r²SCAN+rVV10 gives tetragonal Cu2GeSe4 (I-42m, #121) a Drude plasma frequency for E ∥ a of 3.46 eV, an unscreened plasma frequency along b of 3.46 eV, a c-axis plasma frequency of 3.34 eV and a plasma frequency maximized over polarization directions of 3.46 eV.
r²SCAN+rVV10 predicts that tetragonal S5Sn4 (I4/m, #87) has a Drude plasma frequency for E ∥ a of 3.16 eV, an unscreened plasma frequency along b of 3.16 eV, a c-axis plasma frequency of 3.97 eV and a plasma frequency maximized over polarization directions of 3.97 eV.